BaMg6Si2 (C2/m) by DFT (r2SCAN) -> net magnetic moment 0.00 μB/formula unit
MgBeC (P4/nmm) by r²SCAN+rVV10 -> net magnetic moment 0.00 μB/formula unit